formula; space group; system; method; DMFT gap in the paramagnetic phase [eV]; largest long-lived local moment of the paramagnet along a single axis from dynamical mean-field theory [μ_B]; maximum root-mean-square z component of the instantaneous local moment in DMFT [μ_B]
tetragonal Nb4Mn3Ge; I4/mmm; double counting: fixed, bands: r2scan, kelvin: 600; r2SCAN+DMFT at 600 K with a fixed double counting, paramagnetic; 0.0; 2.50; 2.98